AgAlTe2 [I-42d], holes | PBEsol on HSE06 bands + spin-orbit coupling | drift mobility at 300 K (a) 190 cm²/(V s) | drift mobility at 300 K (c) 330 cm²/(V s)
wurtzite MgTe, p-type transport | PBEsol on HSE06 bands + spin-orbit coupling | drift mobility at 300 K (a) 28 cm²/(V s) | drift mobility at 300 K (c) 31 cm²/(V s)